Formula & Symmetry & Theory & Remark & Result \\
\hline
TiV$_5$O$_8$ & No. 8 & r2SCAN+U & - & unit cell volume (Z = 2) 306.0 Å³ \\
Ba$_2$LaFeO$_6$ & No. 225 & HSE06 & not the ground state & unit cell volume (40 atoms) 586.7 Å³ \\
TaVMoP$_3$ & No. 174 & PBE+rVV10L & - & unit cell volume (6 atoms) 87.05 Å³ \\
alpha-SnO & P4/nmm & PBE+D3(BJ) & - & unit cell volume (Z = 2) 69.94 Å³ \\